Calculated properties

According to r2SCAN with HSE06 band edges, Al_Si in potassium disilicate (K2Si2O5) (Cc, No. 9) (position 4a, x/a = 0.1, y/b = 0.27, z/c = 0.22) has a (0/-) acceptor level above the valence band of 1.94 eV and a (0/-) acceptor level below the conduction band of 4.23 eV.

According to r2SCAN with HSE06 band edges, O_i in FO4PZr (C2/c, No. 15) has a (+/0) donor level above the valence band of 1.35 eV, a (+/0) donor level below the conduction band of 4.79 eV, a (0/-) acceptor level above the valence band of 2.39 eV and a (0/-) acceptor level below the conduction band of 3.75 eV.